With DFT-r2SCAN, we obtain for Ti2ZnBi (I4/mmm) a unit cell volume (Z = 4) of 347.2 Å³.

With BEEF-vdW, we obtain for ScAu6Bi (P4/mmm, tetragonal) a volume of the conventional unit cell (Z = 1) of 165.2 Å³.

Calculations on Li4(C6H4BO3)(C6H4O3N)3·4H2O (P1, triclinic) with r2SCAN+D4 yield a unit-cell volume (72 atoms) of 668.9 Å³.

With r2SCAN+U, we obtain for CuCoO2 (C2/m, monoclinic) a cell volume (8 atoms) of 79.44 Å³.

With r2SCAN+D4, we obtain for Zn3P2O8 (P-1) a volume of the conventional unit cell of 143.3 Å³ and a number of atoms in the cell of 13.

With DFT (LDA), we obtain for Li2LuAlO4 (I-42m) a volume of the conventional unit cell (Z = 2) of 155.8 Å³ and a volume per atom of 9.735 Å³.

With r2SCAN+rVV10, we obtain for IrSeBr (Pmmn, orthorhombic) a unit cell volume of 139.4 Å³ and a number of atoms in the cell of 6.

With r2SCAN+U, we obtain for La2NiIrO6 (P21/c, monoclinic) a unit cell volume of 248.8 Å³ and a number of formula units Z of 2.

Calculations on ZrW2N3 (R32, rhombohedral) with DFT-r2SCAN yield a unit-cell volume (hexagonal axes) of 387.5 Å³, a number of atoms in the cell of 36 and a volume per atom of 10.76 Å³.

With optB86b-vdW, we obtain for S (P3221) a unit-cell volume of 212.0 Å³ and a number of atoms in the cell of 9.

With DFT-r2SCAN, we obtain for Cs2Mg2(SO4)3 (P213, cubic) a unit-cell volume (76 atoms) of 1043 Å³.

With DFT (LDA), we obtain for 2H-tin disulfide a unit cell volume of 65.13 Å³ and a number of formula units Z of 1.

Calculations on Eu2Si (Pnma, orthorhombic) with DFT-r2SCAN yield a conventional cell volume of 347.3 Å³, a number of formula units Z of 4 and a volume per atom of 28.94 Å³.

With DFT-r2SCAN, we obtain for MgTiRh4Zn2 (P4/mmm) a unit-cell volume (Z = 1) of 110.8 Å³ and a volume per atom of 13.86 Å³.

Calculations on CuAgAl2S3Te (Cm, monoclinic) with DFT-PBEsol yield a cell volume of 338.8 Å³ and a number of atoms in the cell of 16.

Calculations on rock-salt LuSe (Fm-3m) with DFT-r2SCAN yield a conventional cell volume (8 atoms) of 176.1 Å³ and a volume per atom of 22.02 Å³.

Calculations on BAl3N3Sb (P3m1, trigonal) with rVV10 yield a unit cell volume (Z = 1) of 111.7 Å³ and a volume per atom of 13.96 Å³.

Calculations on ZrIrCuIn (F-43m, cubic) with DFT-HSE06 yield a cell volume V of 270.9 Å³ and a number of atoms in the cell of 16.

With PBEsol+U, we obtain for ordered Cd0.5Zn0.5S0.5Se0.5 (P-6m2, hexagonal) a volume of the conventional unit cell (8 atoms) of 152.1 Å³.

Calculations on V2Co4PtGeSi4 (I4mm, tetragonal) with DFT-PBEsol (remark: doubtful: the cells may be in different spin or electronic states, so their differences needn't come from the stated change) yield a cell volume V of 278.4 Å³ and a number of formula units Z of 2.

Calculations on Ge2SiN4 (Pm, monoclinic) with DFT-r2SCAN yield a cell volume (14 atoms) of 165.4 Å³ and a volume per atom of 11.81 Å³.

With HSE06+D3, we obtain for RbAgCdTe2 (Pnma, orthorhombic) a unit-cell volume of 603.4 Å³, a number of formula units Z of 4 and a volume per atom of 30.17 Å³.

Calculations on Mg2ZnO3 (R3m) with r2SCANh yield a unit-cell volume (hexagonal axes) of 211.1 Å³ and a number of formula units Z of 3.

With HSEsol+SOC, we obtain for TiAl2 (P63/mmc, hexagonal) a volume of the unit cell (Z = 4) of 185.6 Å³.

Calculations on Ge2BiSbTe5 (P1, triclinic) with SevenNet-l3i5 (machine-learned potential) yield a cell volume V (9 atoms) of 299.3 Å³.

With DFT-PBE, we obtain for WTaN2 (P-3m1, trigonal) a conventional cell volume of 42.12 Å³ and a number of formula units Z of 1.

With MACE-MPA-0 (machine-learned potential), we obtain for BaCaZr2O6 (I-42m) a cell volume of 289.4 Å³, a number of formula units Z of 2 and a volume per atom of 14.47 Å³.

Calculations on Ni2SiAs (Pmn21) with DFT-r2SCAN (remark: doubtful: it relaxed to a cell whose proportions differ from the given one's by over 8%) yield a conventional cell volume (Z = 2) of 105.0 Å³.

Calculations on SrBi2TiO6 (R3, rhombohedral) with DFT-PBEsol yield a volume of the conventional unit cell (hexagonal axes) of 440.4 Å³, a number of atoms in the cell of 30 and a volume per atom of 14.68 Å³.

With DFT-PBE, we obtain for MnFePtNi (Pmmm, orthorhombic) a unit-cell volume of 52.54 Å³, a number of formula units Z of 1 and a volume per atom of 13.13 Å³.

Calculations on TiAs2S6 (R3, rhombohedral) with r2SCAN+D3(BJ) yield a volume of the conventional unit cell (hexagonal axes, Z = 3) of 635.9 Å³.

Calculations on Ca6O4SeS (P-3m1, trigonal) with SevenNet-0 (machine-learned potential) yield a unit cell volume (Z = 1) of 208.5 Å³.